{"formula": "orthorhombic KNaSe", "sg": "Pnma", "xc": "r2SCAN+rVV10", "K 3p PDOS per atom integrated over occupied states": 6.0, "DOS-weighted average of E − E_VBM over occupied K 3p states [eV]": -13.34, "Se 4p PDOS per atom integrated over occupied states": 5.4, "DOS-weighted average of E − E_VBM over occupied Se 4p states [eV]": -0.69}
{"formula": "monoclinic Sr₃Ca₃HfO₈", "sg": "C2/m", "case": "+2% [001] uniaxial strain, lateral dimensions fixed", "xc": "r2SCAN", "me* [m_0]": 0.61}
{"formula": "LaZnSn", "sg": "P63/mmc", "case": "holes", "xc": "r2SCAN+SOC", "remark": "The undoped crystal's own electrons and holes change the coefficient by 10 μV/K or more up to 10²⁰ per cm³ at 300 K, up to 10²¹ at 600 K and up to 10²¹ at 900 K, and the second set's often at heavier doping and lower temperature too. Those values, of which some even have their sign reversed, hang on the overlap, and on giving electrons and holes the same relaxation time. r2SCAN can close a real gap. HSE06 gives these bands no gap", "thermoelectric power at 300 K and a carrier density of 1e+18 cm⁻³ [uV/K]": -23, "thermoelectric power at 300 K and a carrier density of 1e+19 cm⁻³ [uV/K]": -23, "thermoelectric power at 300 K and a carrier density of 1e+20 cm⁻³ [uV/K]": -22, "thermoelectric power at 300 K and a carrier density of 1e+21 cm⁻³ [uV/K]": 11}
{"formula": "orthorhombic GeSiC", "sg": "Imm2", "case": "-1.5% [100] uniaxial strain", "xc": "WC", "volume per atom [Å³/atom]": 14.2}
{"formula": "orthorhombic Cu₂ZnSiTe₂Se₂", "sg": "Fmm2", "xc": "r2SCAN", "average electronic dielectric constant": 9.94}
{"formula": "tetragonal MgRu₂Sn₂", "sg": "P4/mbm", "xc": "r2SCAN", "remark": "metallic, and in good metals electrons carry most of the heat", "K/G": 2.88, "longitudinal sound velocity [km/s]": 4.98, "transverse sound velocity [km/s]": 2.43, "average sound velocity [km/s]": 2.72, "characteristic Debye temperature Θ [K]": 311, "κ_min [W/(m K)]": 0.80}
{"formula": "tetragonal La₂ZrPt₄Ge₃", "sg": "P-4m2", "xc": "r2SCAN", "absorption cross section per unit volume of a small sphere in water from 400 to 700 nm [μm²/μm³]": 14, "absorption cross section per unit volume of a small sphere in water from 700 to 1350 nm [μm²/μm³]": 8.2}
{"formula": "cubic ZrPtZn₂", "sg": "F-43m", "xc": "r2SCAN", "mean atoms-in-molecules (AIM) basin volume for Zr [Å^3]": 13.3, "mean atoms-in-molecules (AIM) basin volume for Pt [Å^3]": 23.4, "mean atoms-in-molecules (AIM) basin volume for Zn [Å^3]": 14.0}
{"formula": "tetragonal GdCu₂O₄", "sg": "I4₁/a", "xc": "r2SCAN", "heat of formation [eV per atom]": -1.86}
{"formula": "melt-quenched amorphous ZrSiO₄", "case": "C substituting for Si (C_Si)", "xc": "HSE06", "remark": "this method failed its lab check; a learned potential made the glass", "standard deviation of the (0/-2) trap level above EV among sites [eV]": 0.36}
{"formula": "TaS", "sg": "Cm", "xc": "HSE12s", "computed energy gap [eV]": 0.00}
{"formula": "tetragonal AgMg₂InSe₄ (001)", "sg": "I-42m", "case": "outermost layer half a layer of Mg, subsurface 2 Se", "xc": "r2SCAN+rVV10", "outward shift δz of outer Mg atoms with respect to mid-slab [Å]": -2.20}